r²SCAN predicts that C36 Laves phase Co2Ti has a d ln M/d ln V of 1.67 and a B of 174 GPa. r²SCAN gives BiTaTi6 (space group Amm2) a d ln M/d ln V of 2.03 and a B of 111 GPa. r²SCAN gives AlMn3C (space group Pm-3m) a d ln M/d ln V of 1.02 and a B of 116 GPa. r²SCAN gives Sc2CrIrO8 (space group Cmmm) a d ln M/d ln V of 0.52 and a B of 201 GPa. r²SCAN predicts that CaMnCoC2 (space group I-4m2) has a d ln M/d ln V of 1.80 and a B of 116 GPa. r²SCAN predicts that Pt2NiCo (space group P4/mmm) has a d ln M/d ln V of 0.64 and a B of 229 GPa. r²SCAN gives Cu12As4S13 (space group I-43m) a d ln M/d ln V of 1.45 and a B of 71.5 GPa. r²SCAN predicts that Pt2Ni3 (space group P-1) has a d ln M/d ln V of 0.70 and a B of 219 GPa. r²SCAN gives Fe2HoGe2 (space group I4/mmm) (remark: 4f moments left out) a d ln M/d ln V of 0.56 and a B of 118 GPa. r²SCAN predicts that Al2AuTi3 (space group Cmmm) has a d ln M/d ln V of 0.93 and a B of 128 GPa. r2SCAN+U gives V5P6O24Te (space group P1) a d ln M/d ln V of 0.19 and a B of 116 GPa. r²SCAN predicts that Mg2Ca6Ba (space group C2/m) has a d ln M/d ln V of -0.04 and a B of 18.5 GPa.